Computed values

When zinc cyanamide (ZnCN2) in I-42d is calculated with r2SCAN+rVV10, the magnetic moment is 0.00 μB/formula unit.

When RhCo3Ni2Al6 in I4/mmm is calculated with HISS (remark: another spin order may be lower), the total magnetic moment is 4.12 μB per formula unit.

When LiCr2P3O10 in P2_1/m is calculated with r2SCAN+U, the total spin moment per formula unit is 0.00 μB.

We ran DFT-r2SCAN on CoZnTi2O6 in P1 (remark: another spin order may be lower) and found that its total spin moment per formula unit is 3.0 μB.

We ran r2SCAN+rVV10 on AgGaP2S6 in P-31c and found that its total magnetic moment is 0.00 μB per formula unit.

When ZrBrCl in C2/m is calculated with DFT-r2SCAN, the magnetic moment is 0.00 μB per formula unit.

We ran DFT-r2SCAN on Pb3Nb4O13 in R3m and found that its magnetic moment is 0.00 μB/formula unit.

When MnNi5 in Cmmm is calculated with DFT (LDA), the magnetic moment is 5.26 μB/formula unit.

We ran DFT-r2SCAN on MoAl3 in Immm and found that its magnetic moment per formula unit is 0.00 μB.

We ran r2SCAN+rVV10 on SrSn2P2 in R-3m and found that its magnetic moment is 0.00 μB/formula unit.

When RbNa2NiO2 in I4/mmm is calculated with r2SCAN+rVV10 (remark: other calculations of this phase find no net moment), the magnetic moment is 1.00 μB per formula unit.

When potassium metagermanate (K2GeO3) in Cmc2_1 is calculated with r2SCAN0, the total magnetic moment is 0.00 μB/formula unit.

We ran PW91 on TiBiFeRuO6 in R3 (remark: another spin order may be lower) and found that its magnetic moment per formula unit is 5.00 μB.

When Sc3Pb2N2 in P-3m1 is calculated with r2SCAN+rVV10, the magnetic moment is 0.00 μB/formula unit.

When CoAg2 in I4/mmm is calculated with WC (remark: another spin order may be lower), the total spin moment per formula unit is 1.75 μB.

When Ni2NbPO7 in Cm is calculated with r2SCAN+rVV10 (remark: not the ground state), the M_tot per f.u. is 4.00 Bohr magnetons.